Calculated properties

Q: What does r2SCAN+U give for CsFeBP2O8(OH) (P21/c)?
A: The Neel temperature is 20 K, the T_ord (mean field) is 48 K, the Curie-Weiss temperature θCW is -63 K, the magnon bandwidth is 5.7 meV, the fastest spin-wave speed is 2.5 km s⁻¹ and the lowest magnon propagation speed is 1.0 km s⁻¹.

Q: What does DFT-PBEsol give for an Y8ZnAl2(100) slab (C2/m, no. 12) (8.8 Å slab)?
A: The surface energy σ is 1.33 J/m².

Task: estimate the DFT-r2SCAN result for Cd3SiO5 (P4/nmm, no. 129).
Answer: rms thermal displacement of Cd atoms parallel to c at 298 K 0.094 Å, rms displacement of Cd perpendicular to c at 298 K 0.095 Å, rms thermal displacement of Si atoms parallel to c at 298 K 0.070 Å, rms displacement of Si perpendicular to c at 298 K 0.066 Å, rms thermal displacement of O atoms parallel to c at 298 K 0.090 Å and rms displacement of O perpendicular to c at 298 K 0.094 Å

Q: What does DFT-r2SCAN give for sigma-phase W2Os?
A: The bulk modulus B is 352 GPa.